Computed values

SrNiF5 [C2/c] / r2SCAN+U / largest sphere-integrated spin magnetic moment: 0.90 μ_B / avg. spin splitting (VBM − 1 eV to VBM): 0.011 eV / avg. spin splitting (CBM to CBM + 1 eV): 0.001 eV / stabilization energy of the best altermagnetic state over the best competing magnetic state: 0.0 meV per magnetic atom
K3SbSe4 [R3c], (10-11) surface / r2SCAN+rVV10 / surface energy γ: 0.34 J m-2
zinc-blende Si$_{0.5}$Ge$_{0.5}$, +2.25% uniaxial strain along [110], other dimensions held / r2SCAN / computed electronic band gap: 0.64 eV; vs experiment: Si0.5Ge0.5 (alloy, amorphous): optical gap = 1.45 eV (film, hydrogenated a-Si,Ge:H, about 50 at.% Ge, glow discharge, Tauc plot)
YRhAl$_{4}$ [Cmcm] / r2SCAN / g(E$_{F}$): 0.28 per eV per atom
BaNdGaO$_{4}$ [P2$_{1}$2$_{1}$2$_{1}$] / r2SCAN / Froehlich coupling parameter of the electron polaron: 2.81 / polaron binding energy E$_{pol}$ (electron): 159 meV / electron polaron mass: 1.6 m₀ / average LO phonon energy: 55 meV
Na$_{3}$SnSi$_{3}$O$_{9}$F [C2/m], at 300 K / r2SCAN / lattice thermal conductivity κ$_{L}$ of an individual 100 nm crystallite along the a axis: 2.1 W m⁻¹ K⁻¹ / lattice thermal conductivity along the b axis within a single 100 nm grain: 1.8 W m⁻¹ K⁻¹ / phonon thermal conductivity in the c direction inside one 100 nm grain: 2.2 W m⁻¹ K⁻¹
Hf$_{2}$N$_{2}$Se [P6$_{3}$/mmc], Cr$_{Hf}$ center / r2SCAN with HSE06 band edges / zero-phonon line (ZPL) for electron capture at q = 0: 0.82 eV / lattice reorganization energy λ (e⁻ capture, initial q = 0): 0.63 eV / mean phonon energy ħω for electron capture at q = 0: 61 meV / lower bound on the HR factor for electron capture at charge 0: 10.3 / classical NMP barrier (e⁻ capture, initial charge state 0): 0.02 eV
Hf$_{2}$ZrCu$_{6}$ [P6/mmm] / r2SCAN / average volume of hafnium atoms by Bader partitioning: 14.3 Å3 / average volume of zirconium atoms by Bader partitioning: 14.3 Å3 / average volume of copper atoms by Bader partitioning: 15.2 Å3
Ca2HfZrO6 [P21/c], Ca vacancy / DD-RSH-CAM (remark: further charges may be stable) / transition level (+4/+3) above E$_{v}$: 1.16 eV / transition level (+4/+3) below E$_{c}$: 6.09 eV / triple donor level (+3/+2) above E$_{v}$: 1.28 eV / triple donor level (+3/+2) below E$_{c}$: 5.97 eV / transition level (+2/-1) above E$_{v}$: 2.12 eV / transition level (+2/-1) below E$_{c}$: 5.14 eV
ordered BeCd$_{0.5}$Zn$_{0.5}$S$_{2}$ [P3m1] / GAM / C$_{13}$: 38.13 GPa / C$_{33}$: 159.5 GPa / C$_{44}$: 28.19 GPa / ν (Hill average): 0.289 / longitudinal sound velocity v$_{l}$ (polycrystalline): 5.624 km/s / aggregate shear-wave velocity V$_{S}$: 3.061 km/s
Zr2Cu3In2 [R-3m] / SevenNet-l3i5 (machine-learned potential) / polycrystalline shear modulus in the Voigt-Reuss-Hill approximation: 13.73 GPa / VRH Young's modulus: 39.12 GPa / C$_{11}$: 115.5 GPa / C$_{12}$: 83.11 GPa / C$_{13}$: 70.54 GPa / C$_{33}$: 106.4 GPa
Cs$_{2}$LiGaAs$_{2}$ [P$\bar{4}$m2] / HSE06+D3 / formation energy per atom: -0.67 eV per atom
SnSi7 [P-4m2] / PBEsol / polycrystalline shear modulus in the Voigt-Reuss-Hill approximation: 53.08 GPa / VRH Young's modulus: 131.6 GPa / C$_{11}$: 162.0 GPa / C$_{12}$: 33.89 GPa / C$_{13}$: 57.17 GPa
β-(Al0.375Ga0.625)2O3/β-(Al0.75In0.25)2O3 heterojunction on a (010) β-(Al0.75In0.25)2O3 substrate / a dielectric-dependent hybrid with spin–orbit coupling / band offset CBM(β-(Al0.75In0.25)2O3) − CBM(β-(Al0.375Ga0.625)2O3): 0.030 eV / computed energy gap of β-(Al0.375Ga0.625)2O3: 5.792 eV / computed energy gap of β-(Al0.75In0.25)2O3: 6.116 eV
La2Cu2Au3 [Cmcm] / r2SCAN / formation energy per atom: -0.60 eV per atom
Y$_{6}$Bi$_{5}$Se [C2/m] / r2SCAN+rVV10 / Y 4d partial density of states at the Fermi level per eV per Y atom: 0.33 / Bi 6s partial density of states at the Fermi level per eV per Bi atom: 0.001 / Bi 6p partial density of states at the Fermi level per eV per Bi atom: 0.062 / Se 4p partial density of states at the Fermi level per eV per Se atom: 0.032